{"compound": "Sc2Ru3Ga5", "space_group": "No. 15", "method": "r²SCAN", "cell volume (40 atoms) [Å³]": 638.8}
{"compound": "MgS", "space_group": "No. 129", "method": "vdW-DF-C09", "remark": "doubtful: it relaxed to a cell whose proportions differ from the given one's by over 8%", "unit-cell volume [Å³]": 77.33, "number of formula units Z": 2, "volume per atom [Å³]": 19.33}